SnSiO3 (space group P2/c); r2SCAN meta-GGA; mean phonon frequency (Sn) 121 cm-1; mean phonon frequency (Si) 586 cm-1; mean phonon frequency (O) 480 cm-1
Cd5 Hg1 O6 (space group No. 12); r2SCAN meta-GGA; mean phonon frequency 215 cm-1; Debye temperature of the mean phonon frequency 412 K; widest phonon gap 0 cm-1; zero point energy 40.0 meV/atom; isochoric specific heat at 298 K 0.313 J/(g K)
Ca1 Zn11 (space group No. 141); r2SCAN meta-GGA; mean phonon frequency (Ca) 155 cm-1; mean phonon frequency (Zn) 139 cm-1
Se3 Sn1 (space group No. 11); r²SCAN+rVV10; mean phonon frequency 114 cm-1; Debye temperature of the mean phonon frequency 218 K; widest phonon gap 154 cm-1; zero point energy 21.1 meV/atom; isochoric specific heat at 298 K 0.271 J/(g K)
Ba3 Gd1 O9 Re2 (space group No. 194); r2SCAN meta-GGA; mean phonon frequency (Ba) 88 cm-1; mean phonon frequency (Gd) 149 cm-1; mean phonon frequency (Re) 195 cm-1; mean phonon frequency (O) 358 cm-1
C2 F6 Na2 O4 Sb2 (space group No. 15); r2SCAN meta-GGA; mean phonon frequency (Na) 198 cm-1; mean phonon frequency (Sb) 154 cm-1; mean phonon frequency (C) 950 cm-1; mean phonon frequency (O) 485 cm-1; mean phonon frequency (F) 284 cm-1
S4 Ta1 (space group No. 15); r²SCAN+rVV10; mean phonon frequency (Ta) 159 cm-1; mean phonon frequency (S) 276 cm-1
In2 Se3 (space group No. 9); r²SCAN+rVV10; mean phonon frequency (In) 123 cm-1; mean phonon frequency (Se) 140 cm-1
Cu1 O1 Te1 Y1 (space group No. 129); r2SCAN meta-GGA; mean phonon frequency (Y) 167 cm-1; mean phonon frequency (Cu) 96 cm-1; mean phonon frequency (O) 407 cm-1; mean phonon frequency (Te) 108 cm-1
Ir2 Se4 Zn1 (space group No. 227); r2SCAN meta-GGA; mean phonon frequency (Zn) 133 cm-1; mean phonon frequency (Ir) 153 cm-1; mean phonon frequency (Se) 196 cm-1
TaCl4 (space group C2/m); r²SCAN+rVV10; mean phonon frequency (Ta) 140 cm-1; mean phonon frequency (Cl) 208 cm-1
Ca1 O6 Si2 V1 (space group No. 15); r²SCAN+U; mean phonon frequency (Ca) 209 cm-1; mean phonon frequency (V) 266 cm-1; mean phonon frequency (Si) 586 cm-1; mean phonon frequency (O) 508 cm-1